First-principles data

Zr4AlSnN2 (P-6m2) was studied in r²SCAN, where its Zr 4d electron count per atom (filled states) equals 2.8, its zirconium 4d band centre (filled states only, Fermi level at zero) equals -2.87 eV, its Al 3p electron count per atom (filled states) equals 2.2, its aluminum 3p band centre (filled states only, Fermi level at zero) equals -2.40 eV, its Sn 5s electron count per atom (filled states) equals 1.4 and its tin 5s band centre (filled states only, Fermi level at zero) equals -7.98 eV.